| compound | space group | theory | unit cell volume [Å³] | number of atoms in the cell |
|---|---|---|---|---|
| MnNbF6 | P-1 | r2SCAN+U | 118.9 | 8 |